{"formula": "2D heterostructure GaGeTe/WSi2N4", "xc": "r2SCAN+rVV10 with HSE06 band edges", "conduction band offset ΔE_c (positive if lower in WSi2N4) [eV]": -0.739}
{"formula": "Al3GaGeAs2Se", "sg": "Cm", "xc": "DFT (PBEsol)", "E_form [eV per atom]": -0.35}
{"formula": "YbZnSn", "sg": "P63mc", "xc": "r2SCAN meta-GGA", "remark": "metallic, and in good metals electrons carry most of the heat", "B/G": 1.38, "longitudinal acoustic velocity [km s⁻¹]": 3.65, "sound velocity v_T (shear mode) [km s⁻¹]": 2.22, "average sound velocity [km s⁻¹]": 2.45, "Debye characteristic temperature [K]": 258, "κ_L,min [W/(m·K)]": 0.56}
{"formula": "KTlTe(2 1 0) surface", "sg": "Pnma", "xc": "r2SCAN+rVV10", "surface ionization energy [eV]": 3.73}